formula & symmetry & case & functional & result \\
\hline
TiNb$_{2}$TaC$_{4}$ & #10 & - & PBEsol & V/N 10.7 Å^3/atom \\
Li$_{2}$BaMg(PO$_{4}$)$_{2}$ & #147 & at a temperature of 300 K & r2SCAN & 50% quantile of the κ$_{L}$-weighted phonon frequency distribution for a 100 nm grain size 69 cm⁻¹; 90% quantile of the κ$_{L}$-weighted phonon frequency distribution for a 100 nm grain size 282 cm⁻¹ \\